Calculated properties

According to DFT-r2SCAN, BNi6SiY2 (R-3m) has an optical reflectivity R at 450 nm of 49 %, an optical reflectivity R at 550 nm of 52 %, an optical reflectivity R at 633 nm of 60 % and an optical reflectivity R at 650 nm of 61 %.
According to DFT-r2SCAN, Al10Ru2Sc (Cmcm) has an optical reflectivity R at 450 nm of 53 %, an optical reflectivity R at 550 nm of 56 %, an optical reflectivity R at 633 nm of 58 % and an optical reflectivity R at 650 nm of 58 %.
According to DFT-r2SCAN, AuIn7Sr2 (P-4m2) has an optical reflectivity R at 450 nm of 65 %, an optical reflectivity R at 550 nm of 61 %, an optical reflectivity R at 633 nm of 61 % and an optical reflectivity R at 650 nm of 61 %.
At the DFT-r2SCAN level, SmRh2B2C (I4/mmm) shows an optical reflectivity R at 450 nm of 52 %, an optical reflectivity R at 550 nm of 49 %, an optical reflectivity R at 633 nm of 48 % and an optical reflectivity R at 650 nm of 48 %.
According to DFT-r2SCAN, Fe3V2 (I4/mmm) has an optical reflectivity R at 450 nm of 52 %, an optical reflectivity R at 550 nm of 49 %, an optical reflectivity R at 633 nm of 50 % and an optical reflectivity R at 650 nm of 51 %.
According to DFT-r2SCAN, Ag2AuPt (C2/m) has an optical reflectivity R at 450 nm of 50 %, an optical reflectivity R at 550 nm of 57 %, an optical reflectivity R at 633 nm of 61 % and an optical reflectivity R at 650 nm of 62 %.
At the DFT-r2SCAN level, Ag2AlLaMg (I-4m2) shows an optical reflectivity R at 450 nm of 52 %, an optical reflectivity R at 550 nm of 58 %, an optical reflectivity R at 633 nm of 64 % and an optical reflectivity R at 650 nm of 65 %.
At the DFT-r2SCAN level, V4MoRu3 (Pmmm) shows an optical reflectivity R at 450 nm of 63 %, an optical reflectivity R at 550 nm of 61 %, an optical reflectivity R at 633 nm of 62 % and an optical reflectivity R at 650 nm of 63 %.
According to DFT-r2SCAN, Ca2LaZn3 (Cmmm) has an optical reflectivity R at 450 nm of 56 %, an optical reflectivity R at 550 nm of 61 %, an optical reflectivity R at 633 nm of 60 % and an optical reflectivity R at 650 nm of 60 %.
At the DFT-r2SCAN level, CeNiP2 (I-4m2) shows an optical reflectivity R at 450 nm of 43 %, an optical reflectivity R at 550 nm of 48 %, an optical reflectivity R at 633 nm of 50 % and an optical reflectivity R at 650 nm of 51 %.
At the DFT-r2SCAN level, Ir2La3Pt2Si4 (Immm) shows an optical reflectivity R at 450 nm of 39 %, an optical reflectivity R at 550 nm of 40 %, an optical reflectivity R at 633 nm of 47 % and an optical reflectivity R at 650 nm of 48 %.
At the DFT-r2SCAN level, Nb2Ga3 (P4/m) shows an optical reflectivity R at 450 nm of 46 %, an optical reflectivity R at 550 nm of 50 %, an optical reflectivity R at 633 nm of 53 % and an optical reflectivity R at 650 nm of 53 %.
At the DFT-r2SCAN level, InIrZr (P-62m) shows an optical reflectivity R at 450 nm of 52 %, an optical reflectivity R at 550 nm of 52 %, an optical reflectivity R at 633 nm of 50 % and an optical reflectivity R at 650 nm of 50 %.
At the DFT-r2SCAN level, VNi4Zn (C2/m) shows an optical reflectivity R at 450 nm of 66 %, an optical reflectivity R at 550 nm of 67 %, an optical reflectivity R at 633 nm of 67 % and an optical reflectivity R at 650 nm of 67 %.
At the DFT-r2SCAN level, IrZnGe (P4/nmm) shows an optical reflectivity R at 450 nm of 38 %, an optical reflectivity R at 550 nm of 45 %, an optical reflectivity R at 633 nm of 42 % and an optical reflectivity R at 650 nm of 42 %.
At the DFT-r2SCAN level, NbFeNi2 (I4/mmm) shows an optical reflectivity R at 450 nm of 58 %, an optical reflectivity R at 550 nm of 57 %, an optical reflectivity R at 633 nm of 55 % and an optical reflectivity R at 650 nm of 55 %.
According to DFT-r2SCAN, Ti5Re4Ga (P4/mmm) has an optical reflectivity R at 450 nm of 51 %, an optical reflectivity R at 550 nm of 51 %, an optical reflectivity R at 633 nm of 52 % and an optical reflectivity R at 650 nm of 51 %.
At the DFT-r2SCAN level, CdSr4Tl3 (I4/mmm) shows an optical reflectivity R at 450 nm of 63 %, an optical reflectivity R at 550 nm of 55 %, an optical reflectivity R at 633 nm of 69 % and an optical reflectivity R at 650 nm of 70 %.
According to DFT-r2SCAN, Au3Hf (Pmmn) has an optical reflectivity R at 450 nm of 46 %, an optical reflectivity R at 550 nm of 49 %, an optical reflectivity R at 633 nm of 54 % and an optical reflectivity R at 650 nm of 55 %.
According to DFT-r2SCAN, GaLaMgY (F-43m) has an optical reflectivity R at 450 nm of 58 %, an optical reflectivity R at 550 nm of 60 %, an optical reflectivity R at 633 nm of 57 % and an optical reflectivity R at 650 nm of 56 %.
According to DFT-r2SCAN, AlGe (P-1) has an optical reflectivity R at 450 nm of 56 %, an optical reflectivity R at 550 nm of 55 %, an optical reflectivity R at 633 nm of 55 % and an optical reflectivity R at 650 nm of 54 %.
At the DFT-r2SCAN level, AgAuHf (I4mm) shows an optical reflectivity R at 450 nm of 51 %, an optical reflectivity R at 550 nm of 51 %, an optical reflectivity R at 633 nm of 47 % and an optical reflectivity R at 650 nm of 46 %.
According to DFT-r2SCAN, InNTi3 (C2/m) has an optical reflectivity R at 450 nm of 49 %, an optical reflectivity R at 550 nm of 53 %, an optical reflectivity R at 633 nm of 54 % and an optical reflectivity R at 650 nm of 54 %.
At the DFT-r2SCAN level, Ag5AuBa6 (Cmmm) shows an optical reflectivity R at 450 nm of 50 %, an optical reflectivity R at 550 nm of 35 %, an optical reflectivity R at 633 nm of 24 % and an optical reflectivity R at 650 nm of 24 %.
According to r²SCAN+rVV10, BiSc4Te3 (Cmmm) has an optical reflectivity R at 450 nm of 34 %, an optical reflectivity R at 550 nm of 28 %, an optical reflectivity R at 633 nm of 29 % and an optical reflectivity R at 650 nm of 29 %.
At the DFT-r2SCAN level, Nb2PdTa7 (P-1) shows an optical reflectivity R at 450 nm of 51 %, an optical reflectivity R at 550 nm of 57 %, an optical reflectivity R at 633 nm of 64 % and an optical reflectivity R at 650 nm of 65 %.
According to DFT-r2SCAN, AsLa5Pb3 (P63/mcm) has an optical reflectivity R at 450 nm of 41 %, an optical reflectivity R at 550 nm of 47 %, an optical reflectivity R at 633 nm of 46 % and an optical reflectivity R at 650 nm of 45 %.
At the DFT-r2SCAN level, Sc2GeTe (R-3m) shows an optical reflectivity R at 450 nm of 41 %, an optical reflectivity R at 550 nm of 39 %, an optical reflectivity R at 633 nm of 44 % and an optical reflectivity R at 650 nm of 45 %.
According to DFT-r2SCAN, V2RuSi (Ama2) has an optical reflectivity R at 450 nm of 58 %, an optical reflectivity R at 550 nm of 60 %, an optical reflectivity R at 633 nm of 60 % and an optical reflectivity R at 650 nm of 61 %.
According to DFT-r2SCAN, Co3Si7Y (R-3c) has an optical reflectivity R at 450 nm of 49 %, an optical reflectivity R at 550 nm of 51 %, an optical reflectivity R at 633 nm of 52 % and an optical reflectivity R at 650 nm of 52 %.
At the DFT-r2SCAN level, Ir2Sc (P63/mmc) shows an optical reflectivity R at 450 nm of 64 %, an optical reflectivity R at 550 nm of 65 %, an optical reflectivity R at 633 nm of 66 % and an optical reflectivity R at 650 nm of 65 %.
According to r²SCAN+rVV10, Ba6FS5 (C2/m) has an optical reflectivity R at 450 nm of 12 %, an optical reflectivity R at 550 nm of 9 %, an optical reflectivity R at 633 nm of 7 % and an optical reflectivity R at 650 nm of 6 %.